At the DFT-HSE06 level, a substitutionally disordered alloy of Sc1.8In0.2Ge2O7 [C2/m, no. 12] shows a theoretical band gap in the presence of spin-orbit coupling of 5.77 eV, a theoretical minimum direct band gap of 5.78 eV and a theoretical band-gap bowing of 3.60 eV. At the r²SCAN with HSE06 band edges level, Se at a substitutional site in carbon [Fd-3m, no. 227] (growth conditions giving the lowest defect formation energy) shows a ΔE_f(q = +2) with the Fermi energy at the VBM of 8.00 eV, a ΔE_f(q = +1) with the Fermi energy at the VBM of 10.85 eV, a ΔE_f(q = 0) with the Fermi energy at the VBM of 14.77 eV and a ΔE_f(q = -1) with the Fermi energy at the VBM of 19.76 eV. At the r²SCAN + spin-orbit coupling level, holes in Sr4ZrTi3O12 [Pmmm] shows a Seebeck coefficient (1e+18 cm⁻³ doping, 600 K) of 793 uV/K, a Seebeck coefficient (1e+19 cm⁻³ doping, 600 K) of 595 uV/K, a Seebeck coefficient (1e+20 cm⁻³ doping, 600 K) of 397 uV/K and a Seebeck coefficient (1e+21 cm⁻³ doping, 600 K) of 204 uV/K. At the DFT-r2SCAN level, NiMnTe6 [R-3, no. 148] shows a Ni 3d projected DOS at the Fermi level (states/eV per Ni atom) of 0.51, a Mn 3d projected DOS at the Fermi level (states/eV per Mn atom) of 0.49, a Te 5s projected DOS at the Fermi level (states/eV per Te atom) of 0.019 and a Te 5p projected DOS at the Fermi level (states/eV per Te atom) of 0.54. At the DFT-HSE06 level, the complex formed by N on the O site and H at an interstitial site in rutile germanium(IV) oxide (remark: N_O–H_i(+4) may not be converged) shows an E(4+/+) - E_VBM of 0.13 eV and an E_CBM - E(4+/+) of 3.61 eV. At the DFT-r2SCAN level, K3Sr2PaO6 [C2/m] shows a volume of 17.8 Å^3/atom. According to SevenNet-l3i5 (machine-learned potential), Sc6Bi4SeS [C2/m, no. 12] has a volume of 24.4 Å^3/atom. At the DFT-r2SCAN level, LaInO3 [P21/m] shows an average vibrational frequency of the lanthanum atoms of 133 cm-1, an average vibrational frequency of the indium atoms of 177 cm-1 and an average vibrational frequency of the oxygen atoms of 375 cm-1.